Simulation summary

- HfO2 (space group Pca21), Ti on Hf's site next to interstitial H: HSE (remark: some electrons of Ti_Hf–H_i(-6) may be the host's own; Ti_Hf–H_i(-6) may not be converged) pair binding energy for Fermi energy at the conduction band edge (energy released on pairing) 0.50 eV